First-principles data

Ba2CrPaS6 (space group P21/c) by r2SCAN -> theoretical dE_g^dir/d ln V -3.40 eV, log-log slope of magnetic moment versus volume 0.36, modulus of hydrostatic compression 71.8 GPa